Calculated properties

DFT (PBEsol) gives zinc-blende GaN (space group F-43m) a unit cell volume of 90.89 Å³, a number of formula units Z of 4 and a volume per atom of 11.36 Å³. PET-MAD-S 1.6 (machine-learned potential) predicts that orthorhombic As4Ga3Y (space group Pmm2) has a unit cell volume of 204.2 Å³ and a number of formula units Z of 1. r²SCAN+rVV10 predicts that cubic InRh2Zn (space group Fm-3m) has a unit cell volume (Z = 4) of 235.7 Å³ and a volume per atom of 14.73 Å³. DFT (PBEsol) gives trigonal ClEu2H3 (space group P-3m1) a unit cell volume of 88.06 Å³, a number of atoms in the cell of 6 and a volume per atom of 14.68 Å³. DFT (r2SCAN) predicts that CuZn2GaSe4 (space group I-4) has a unit cell volume of 356.2 Å³ and a number of atoms in the cell of 16. DFT (r2SCAN) gives monoclinic Fe2NiSe4 (space group C2/m) a unit cell volume (Z = 2) of 255.6 Å³. DFT (PBEsol) predicts that rhombohedral CrInO2 (space group R-3m) has a unit cell volume (hexagonal axes, 12 atoms) of 151.6 Å³ and a volume per atom of 12.63 Å³. r²SCAN+rVV10 predicts that rhombohedral AgFPbSe (space group R-3m) has a unit cell volume (hexagonal axes) of 516.2 Å³, a number of atoms in the cell of 24 and a volume per atom of 21.51 Å³. DFT (r2SCAN) gives Sr6N2BiSb (space group Fm-3m) a unit cell volume (40 atoms) of 1133 Å³. CHGNet 0.3.0 (machine-learned potential) gives fergusonite NbO4Y (space group C2/c) a unit cell volume (24 atoms) of 306.8 Å³. r²SCAN+rVV10 predicts that monoclinic AsCd2P3Sn2 (space group C2) has a unit cell volume (16 atoms) of 413.8 Å³. DFT (r2SCAN) gives rhombohedral AgCu3Se2 (space group R-3m) a unit cell volume (hexagonal axes, 18 atoms) of 303.9 Å³. DFT (PBEsol) predicts that Pb2HgH6 (space group I4/mmm) has a unit cell volume (18 atoms) of 216.2 Å³. PBE+U predicts that orthorhombic Eu2In16Pt7 (space group Cmmm) has a unit cell volume (50 atoms) of 1148 Å³ and a volume per atom of 22.97 Å³. MACE-MPA-0 (machine-learned potential) gives tetragonal LaSbSc (space group I4/mmm) a unit cell volume of 345.5 Å³, a number of formula units Z of 4 and a volume per atom of 28.79 Å³. GFN1-xTB (tight binding) gives rhombohedral As4B5P (space group R3m) a unit cell volume (hexagonal axes) of 385.2 Å³ and a number of atoms in the cell of 30. hybrid DFT (HSE06) predicts that monoclinic AgGaMg2O3Se (space group Cm) has a unit cell volume of 239.7 Å³ and a number of atoms in the cell of 16. DFT (PBEsol) gives tetragonal IrMn8 (space group I4/mmm) (remark: not the ground state; doubtful) a unit cell volume of 194.5 Å³ and a number of atoms in the cell of 18. DFT (r2SCAN) predicts that orthorhombic As2Li2Si (space group Pna21) has a unit cell volume of 370.6 Å³, a number of formula units Z of 4 and a volume per atom of 18.53 Å³. r²SCAN+rVV10 gives monoclinic HgNiS2 (space group C2/m) a unit cell volume (8 atoms) of 154.2 Å³. hybrid DFT (HSE06) gives monoclinic Al4IrNi2Pt (space group C2/m) a unit cell volume of 207.6 Å³ and a number of atoms in the cell of 16. DFT (PBEsol) predicts that tetragonal AlCu4Rh (space group P4/mmm) has a unit cell volume of 72.78 Å³ and a number of formula units Z of 1. MACE-MPA-0 (machine-learned potential) predicts that LaY4 (space group R-3m) has a unit cell volume (hexagonal axes, Z = 3) of 500.6 Å³ and a volume per atom of 33.37 Å³. PET-MAD-S 1.6 (machine-learned potential) gives trigonal N3Nb2Ta (space group P3m1) a unit cell volume (Z = 2) of 156.0 Å³. PET-OMat-S (machine-learned potential) gives tetragonal Al5MoRhW (space group P4/mmm) a unit cell volume (Z = 1) of 120.9 Å³ and a volume per atom of 15.11 Å³. DFT (PBE) gives orthorhombic Ga3PSb2 (space group C2221) a unit cell volume of 636.5 Å³ and a number of formula units Z of 4. DFT (PBEsol) predicts that tetragonal CoIrRe6 (space group P4/mmm) has a unit cell volume of 111.4 Å³ and a number of atoms in the cell of 8. rev-vdW-DF2 predicts that rock-salt EuTe (space group Fm-3m) has a unit cell volume of 270.1 Å³ and a number of atoms in the cell of 8. SOGGA11 gives monoclinic Ga2TiZn (space group C2/m) a unit cell volume (8 atoms) of 128.7 Å³. DFT (PBE) gives orthorhombic TaTi (space group Cmmm) a unit cell volume of 70.69 Å³ and a number of formula units Z of 2. DFT (r2SCAN) predicts that SmAu4Al8 (space group I4/mmm) has a unit cell volume of 453.2 Å³ and a number of formula units Z of 2. r²SCAN+U predicts that trigonal NiO4Si (space group P-3m1) has a unit cell volume of 299.5 Å³, a number of formula units Z of 4 and a volume per atom of 12.48 Å³.